DFT results

HfTiIr2Ni4Ge4 in I4mm, No. 107; r2SCAN+rVV10 (remark: doubtful: the cell and its end members may not have kept one structure); enthalpy of mixing ΔH_mix from the P4mm end members TiIrNi2Ge2 and HfIrNi2Ge2 3.830 meV/atom